Calculated properties

## tetragonal Ta3W4 intermetallic (I4/mmm, #139)
Eliashberg theory (on r²SCAN's linear response, with PBEsol's spin-orbit correction) results
Sommerfeld constant from r2SCAN with any spin-orbit coupling correction included: 11.74 mJ/(mol K²)
anisotropic Eliashberg Tc (r2SCAN, with any spin-orbit correction): 0.0 K
λ: 0.281
isotropic Eliashberg Tc (r2SCAN, SOC-corrected where applicable): 0.0 K
λep⟨(ħω)²⟩ in r²SCAN, including any correction for spin–orbit coupling: 98 meV²
electron-phonon-coupling-weighted log-average phonon energy: 16.8 meV